GaNbO4 (gallium niobate) (C2/m, #12), -0.75% (001) biaxial strain / r2SCAN / ε(0) 14.4
AsNa2O4Tl (I-42m, #121) / r2SCAN / E_f -1.66 eV/atom
Cu4MgSc (F-43m, #216), -1% axial strain in the [111] direction / SevenNet-l3i5 (machine-learned potential) / volume 14.6 Å³ per atom
chalcopyrite cadmium tin phosphide / HSE06 / calculated band gap Eg 1.20 eV; vs experiment: band gap = 1.23 eV (77 K, direct, A transition, photoluminescence)
Hf2N2Se (P6_3/mmc, #194), N vacancy / r²SCAN with HSE06 band edges (remark: further charges may be stable) / spectral width of the emission at T = 300 K (e⁻ capture, initial q = +2) 0.36 eV
Hg3Rb2Te4 (Pbcn, #60), neutral Hg vacancy / r²SCAN+rVV10 / change in total cell magnetization due to one vacancy 0.00 μ_B
B5NaO9Pb (P2_1/c, #14), H at an interstitial site, growth conditions most conducive to defect formation / r²SCAN with HSE06 band edges / formation energy (EF = Eg/2) 1.08 eV
Al7Cr (Fm-3m, #225) / r2SCAN / volume 15.6 Å³ per atom
NSbTi3 (Cmcm, #63) / r2SCAN / DOS at EF 0.76 per eV per atom
S (sulphur) (P2_1/c, #14), at 6 GPa / HSE06+D3 / unit cell dimension a 9.906 Å / b-axis lattice constant 6.779 Å / c-axis lattice parameter 13.76 Å / calculated density 2.662 g/cm³ / nearest-neighbor distance averaged over all atoms 2.017 Å / shortest S nearest-neighbour distance 2.014 Å; vs experiment: S (S8 molecular solid, Fddd) at ambient pressure: density = 2.07 g/cm³ (298 K)
Bi2SbTe3 (P-3m1, #164), neutral Sb vacancy, μ_Sb at the Sb-rich limit / r²SCAN+rVV10 / formation energy E_f 1.85 eV
Hf3Nb3Al2 (Pmmm) / r2SCAN / 5d-projected local density of states at the Fermi level per eV per hafnium atom 0.90 / 4d-projected local density of states at the Fermi level per eV per niobium atom 1.24 / 3p-projected local density of states at the Fermi level per eV per aluminum atom 0.38
MoO6Sr2V (P2/m, #10) / r²SCAN+U / modulus of the molybdenum nuclear quadrupole coupling e²Qq/h 0.529 MHz / position of the highest-frequency peak in the molybdenum NQR spectrum 0.147 MHz
CaCu2Ga (P6_3/mmc, #194) / r2SCAN / imaginary part of the interband dielectric function at 0.5 eV 13 / imaginary part of the interband dielectric function at 0.75 eV 7.8 / imaginary part of the interband dielectric function at 1 eV 8.2 / imaginary part of the interband dielectric function at 1.25 eV 13 / imaginary part of the interband dielectric function at 1.5 eV 11 / imaginary part of the interband dielectric function at 2 eV 4.4
copper(II) molybdate-III, +1% (001) biaxial strain / r2SCAN / calculated band gap Eg 0.71 eV
Sn4Zr5 (P6_3/mcm, #193) / r2SCAN / ⟨V_Bader⟩(Zr) 17.3 Å^3 / ⟨V_Bader⟩(Sn) 28.6 Å^3